Crystal	Symmetry	Case	Theory	Remark	Result
P	C2/m, monoclinic	-	r2SCAN+rVV10	-	magnetization M 0.00 μB/atom
Ba2HI2Cl	P-4m2	-	r2SCAN+rVV10	-	hull distance 59 meV per atom; atomization energy per atom 3.82 eV per atom; crystallographic density D$_{x}$ 4.79 g/cm³; DFT+SOC formation energy -1.975 eV per atom
Cu$_{2}$HgSiTe$_{3}$Se	Cm, monoclinic	-	r2SCAN + spin-orbit coupling	The undoped crystal's own electrons and holes change the coefficient by 10 μV/K or more up to 10¹⁸ per cm³ at 300 K, up to 10¹⁹ at 600 K and up to 10²⁰ at 900 K, and the second set's often at heavier doping and lower temperature too. Those values, of which some even have their sign reversed, hang on the gap, and on giving electrons and holes the same relaxation time. r2SCAN usually makes a gap too narrow. HSE06 gives these bands a gap of 0.59 eV	thermoelectric power of the undoped crystal along its lowest-resistivity direction at 300 K 33 uV/K; thermoelectric power of the undoped crystal along its lowest-resistivity direction at 600 K -39 uV/K; thermoelectric power of the undoped crystal along its lowest-resistivity direction at 900 K -68 uV/K; 300 K undoped thermopower along the axis of second-highest σ -135 uV/K; 600 K undoped thermopower along the axis of second-highest σ -102 uV/K; 900 K undoped thermopower along the axis of second-highest σ -92 uV/K
(100) FeCuAl surface	P4/nmm, tetragonal	4.4 Å thin film	DFT-r2SCAN	-	workfunction 4.09 eV
La2CrN3	Immm	-	DFT-r2SCAN	-	number of 5d electrons per lanthanum atom in filled states 1.5; band center ε_5d − E$_{F}$ of occupied La states -2.30 eV; number of 4f electrons per lanthanum atom in filled states 0.2; band center ε_4f − E$_{F}$ of occupied La states -1.59 eV; number of 3d electrons per chromium atom in filled states 4.4; band center ε_3d − E$_{F}$ of occupied Cr states -2.52 eV
chalcopyrite CuAlTe$_{2}$	-	nickel on the copper site (Ni$_{Cu}$)	r2SCAN, against HSE06's band edges	-	donor energy level below the bottom of the conduction band 1.80 eV; energy of the defect's acceptor level (E$_{VBM}$ = 0) 1.33 eV; deepest defect transition level, from the nearer of the VBM and CBM 0.87 eV; acceptor-related photoluminescence band maximum ħω_max 1.14 eV; classical capture barrier 1.76 eV
Ti$_{5}$In$_{2}$Sn	I4/mmm, tetragonal	-	DFT-r2SCAN	-	site magnetic moment (max.) 0.63 μ_B; spontaneous magnetization 0.00 T; magnitude of the spin polarization at the Fermi level 0.00 %
half-Heusler NbFeSb	-	-	PET-OMat, Reuss's bound at 300 K, on a structure that the potential relaxed and DFT didn't	-	K$_{0}$ 151 GPa
SrMg$_{2}$Ta$_{2}$O$_{8}$	R3m, rhombohedral	lattice fixed to that of SrMg$_{2}$V$_{2}$O$_{8}$	DFT-HSE06	-	calculated band gap 4.96 eV
Ge$_{3}$S$_{2}$Cl$_{2}$	C2/m, monoclinic	-	DFT-HSE06	-	calculated monolayer bandgap E$_{g}$ 2.28 eV
Sn2O3H2	R-3	-	TM	-	calculated direct band gap 2.594 eV
Sc2SbSe	P-6m2	-	DFT-r2SCAN	-	distance between the nearest scandium and selenium atoms 2.83 Å; distance between the nearest scandium and antimony atoms 2.89 Å
BaAg$_{2}$PuCl$_{8}$	P$\bar{1}$, triclinic	-	r2SCAN+U	-	hull distance 53 meV per atom; crystallographic density D$_{x}$ 4.08 g/cm³
Sr$_{2}$Pd$_{2}$Sn	C2/c, monoclinic	-	DFT-r2SCAN	-	C44 19.0 GPa; C55 28.8 GPa; C66 23.8 GPa; C15 -7.9 GPa; C25 2.1 GPa; C35 -5.2 GPa
Pr$_{2}$Sm$_{2}$O$_{4}$Se$_{3}$	Amm2, orthorhombic	-	DFT-r2SCAN	-	number of 4p electrons per selenium atom in filled states 4.5; centre of gravity of the occupied Se 4p states with respect to the top of the valence band -2.21 eV
Y5Ru	P4/mmm	-	DFT-r2SCAN	-	number of 4d electrons per yttrium atom in filled states 2.0; band center ε_4d − E$_{F}$ of occupied Y states -1.31 eV; number of 4d electrons per ruthenium atom in filled states 7.5; band center ε_4d − E$_{F}$ of occupied Ru states -2.01 eV
C$_{11}$H$_{15}$N$_{5}$O$_{2}$	P$\bar{1}$, triclinic	-	DFT-HSE06	-	calculated direct band gap 4.42 eV; calculated E$_{g}$ (with SOC) 4.40 eV
EuNiCu2	R3m	-	DFT-PBEsol	-	magnetization M 1.74 μB/atom
SrPdGa	P$\bar{6}$2m, hexagonal	-	PET-OMat-S (machine-learned potential)	-	heat of formation -0.61 eV per atom
NbSe$_{3}$(001)/SiGe(110)	-	-	r2SCAN+rVV10 with HSE06 band edges	this method failed a lab check: a barrier's change between two metals on one substrate	n-SBH 0.39 eV; p-SBH 0.62 eV
C$_{11}$H$_{9}$BrN$_{2}$O$_{2}$	P$\bar{1}$, triclinic	-	r2SCAN+rVV10	-	hull distance 278 meV per atom; atomization energy per atom 5.06 eV per atom; crystallographic density D$_{x}$ 1.83 g/cm³
InVI$_{4}$	C2/m, monoclinic	-	r2SCAN+U+rVV10	-	mean Bader basin volume V$_{Bader}$ of In 22.7 Å^3; mean Bader basin volume V$_{Bader}$ of V 13.4 Å^3; mean Bader basin volume V$_{Bader}$ of I 44.1 Å^3
Mg$_{2}$SnGeP$_{4}$	I$\bar{4}$, tetragonal	oxygen on the phosphorus site (O$_{P}$)	r2SCAN with HSE06 band edges	-	trap level E$_{t}$ − E$_{v}$ (+1/0) 0.75 eV; trap depth E$_{c}$ − E$_{t}$ (+1/0) 1.53 eV; trap level E$_{t}$ − E$_{v}$ (0/-1) 1.17 eV; trap depth E$_{c}$ − E$_{t}$ (0/-1) 1.11 eV
(130) 6H-perovskite Ba$_{3}$BiRu$_{2}$O$_{9}$ surface	-	top layer a half-occupied layer of O, then Ba$_{3}$BiRu$_{2}$O$_{3}$, from the bulk band edges	DFT-HSE06	-	surface EA 3.13 eV
Ti$_{2}$Co$_{3}$Zn	P4/mmm, tetragonal	-	DFT-r2SCAN	-	DOS(E$_{F}$) 0.58 per eV per atom
Zr$_{3}$O$_{3}$N$_{2}$	Cmcm, orthorhombic	nickel on the zirconium site (Ni$_{Zr}$), multiplicity 4, Wyckoff letter c, fractional position 0, 0.19, 0.25	r2SCAN with HSE06 band edges	-	zero-phonon transition energy for electron capture by the q = -1 defect 2.44 eV; reorganisation energy λ for electron capture by a centre of charge -1 0.89 eV; ⟨ħω⟩ (e⁻ capture, initial q = -1) 67 meV; S (Huang–Rhys, lower bound) for e⁻ capture at q = -1 13.3; configuration-coordinate crossing-point barrier for electron capture by the -1 charge state 0.67 eV; vertical emission energy for radiative electron capture by the -1 state 1.55 eV
FeRuSi2	Pmma	-	DFT-r2SCAN	-	magnetization M 0.00 μB/atom
RbIBr	I4/mmm	-	r2SCAN + spin-orbit coupling	-	valence-band spin splitting 0.00 meV; coefficient α of the SOC-induced valence-band spin splitting 0.00 eV Å; conduction band spin-splitting energy 0.00 meV; CB spin-splitting coefficient α 0.00 eV Å
monoclinic ZrO2	P21/c	Ca on Zr's site next to F on O's site	DFT-r2SCAN	-	metastable trap level E$_{t}$ − E$_{v}$ (0/-1) 0.06 eV
BaBi$_{2}$S$_{4}$	Cmcm, orthorhombic	-	r2SCAN+rVV10	-	first-order pressure coefficient of the electronic gap -26.0 meV/GPa; calculated volume deformation potential of the band gap a$_{V}$ 1.57 eV; calculated dE_g^dir/d ln V 1.57 eV; bulk modulus −V(∂P/∂V) 60.5 GPa
NiAs-type MgTe	P63/mmc	I on Te's site, in the growth that favours it most	r2SCAN+rVV10 with HSE06 band edges	-	formation energy with the Fermi level at midgap -0.31 eV
LaBr$_{3}$	Cmcm, orthorhombic	-	r2SCAN+rVV10	-	density-of-states mass m$_{d}$* for holes 1.2 mₑ; effective density of states for holes at T = 300 K 3.2e+19 cm^-3; VB1–VB2 splitting 0.16 eV